First-principles data

Compound; Space group; System; Method; Remark; Result
triclinic CdSb6S8I4; P-1; -; r2SCAN+rVV10; -; "centre of gravity of the occupied S 3p states with respect to the top of the valence band -2.61 eV; I 5p PDOS per atom integrated over occupied states 5.3; centre of gravity of the occupied I 5p states with respect to the top of the valence band -1.48 eV"
orthorhombic Cu2ZnF6; Pnnm; -; r2SCAN meta-GGA; -; average electron effective mass 33.00 mₑ
Ca0.5Pb0.5Hf0.25Ti0.75O3/KTaO3 heterostructure grown on SrTiO3(001); -; -; a dielectric-dependent hybrid with spin–orbit coupling; -; "Ev(Ca0.5Pb0.5Hf0.25Ti0.75O3) - Ev(KTaO3) 1.585 eV; calculated Eg(Ca0.5Pb0.5Hf0.25Ti0.75O3) 2.361 eV; calculated Eg(KTaO3) 3.854 eV"
CuHf2As3; P-4m2; -; PET-OMat-S (machine-learned potential); without LO-TO splitting; highest phonon wavenumber at q = 0 (without LO–TO splitting) 196 cm⁻¹
monoclinic Se2S; C2; -; r2SCAN with spin–orbit coupling; -; σ/τ at zero doping and T = 900 K 0.0021 ×10¹⁸ per Ω m s
trigonal Ga4P2AsSb; P3m1; uniaxial [1-100] strain of +2%, laterally clamped; CAM-B3LYP; -; "calculated smallest direct gap 2.591 eV; E_strained − E_unstrained 4.404 meV/atom; uniaxial stress (tension positive) 3.035 GPa"
SrNiCl6; R-3; -; HSE06 hybrid DFT; -; E_f -1.16 eV atom⁻¹
PbSb2O6-type MnSb2O6; -; -; r2SCAN+U; -; "valence-band hole effective mass within the ab plane 12 mₑ; m*h,∥c 29 mₑ"
cubic ZrC(100) with a CsCl-type HoHg(100) overlayer; -; -; r2SCAN+rVV10; -; "ideal work of separation (W_sep) 2.47 J/m^2; minimum interfacial distance 2.42 Å; contact potential Vc -0.57 eV"
scheelite-type KTcO4; I41/a; Cl on O's site, in the growth that favours it most; r2SCAN with HSE06 band edges; -; "formation energy E_f of the defect with charge +1 for a Fermi level at the top of the valence band -1.12 eV; formation energy E_f of the defect with charge 0 for a Fermi level at the top of the valence band 1.71 eV; formation energy E_f of the defect with charge -1 for a Fermi level at the top of the valence band 6.11 eV"
tetragonal YPt5As; P4/mmm; (001)-oriented surface, sites: 1; RPA, on RPBE's structures; -; O adsorption energy (RPA) 1.89 eV
LiCeSnCl6; P-31c; -; r2SCAN+U shifted to the HSE06 gap; -; "photon energy at which the direct absorption coefficient reaches 1 μm⁻¹ 5.32 eV; calculated onset–gap separation (E_onset − E_gap) 1.11 eV; photon energy at which the direct absorption coefficient reaches 10 μm⁻¹ 6.02 eV; absorption coefficient at 589 nm from direct transitions 0.00 per μm; η_max of an ideal 0.5 μm thick solar cell (direct transitions only) 0.0 %"
monoclinic AgGaTeSe; Cc; (110)-oriented surface, top layer Se, then Ga, from the bulk band edges; HSE06 hybrid DFT; -; surface EA 4.54 eV
monoclinic Ta8Mo4AsSe23; Cm; -; r2SCAN+rVV10; -; shear modulus 30 GPa
double perovskite Ba2MgTeO6; -; -; r2SCAN meta-GGA; -; "vibrational Helmholtz energy A_vib at 50 K 60 meV/atom; vibrational Helmholtz energy A_vib at 100 K 58 meV/atom; vibrational Helmholtz energy A_vib at 200 K 48 meV/atom; vibrational Helmholtz energy A_vib at 298 K 30 meV/atom; vibrational Helmholtz energy A_vib at 600 K -63 meV/atom; vibrational Helmholtz energy A_vib at 1000 K -243 meV/atom"
YRhPtSi2; I-4m2; neutral Rh-on-Pt antisite, 25-atom cell, from the pure elements; BEEF-vdW; doubtful: it includes the strain energy of another functional's geometry; E_form -0.29 eV